{"compound": "Sr3Mg2Ga9", "space_group": "Immm, No. 71", "method": "r2SCAN meta-GGA", "ε″ (interband, 3 eV)": 18, "ε″ (interband, 5 eV)": 4.3}
{"compound": "ScCoGe", "space_group": "P-62m, No. 189", "method": "r2SCAN meta-GGA", "free-carrier plasma frequency [eV]": 2.42, "Fermi velocity vF (rms) [×10⁵ m/s]": 3.62, "electrical resistivity times electron MFP [×10⁻¹⁶ Ω m²]": 33.3, "min. plasma freq. [eV]": 1.17, "maximum Drude plasma frequency [eV]": 3.85, "ρ0λ along the best axis [×10⁻¹⁶ Ω m²]": 13.9}